DFT-r2SCAN gives BiTaO4 in Cmc21 a lattice parameter a of 3.923 Å, a b of 15.15 Å, a lattice constant c of 5.614 Å, a theoretical density of 9.040 g cm⁻³ and a nearest-neighbor distance averaged over all atoms of 2.015 Å. In the lab, BiTaO4 (phase not stated) shows a density of 9.149 g/cm³ (from XRD lattice parameters).
DFT-r2SCAN gives intermetallic Ca2Rh4InGa3 in P-4m2 an Im ε_inter at ħω = 0.5 eV of 105, an Im ε_inter at ħω = 0.75 eV of 57, an Im ε_inter at ħω = 1 eV of 40, an Im ε_inter at ħω = 1.25 eV of 28, an Im ε_inter at ħω = 1.5 eV of 24 and an Im ε_inter at ħω = 2 eV of 16.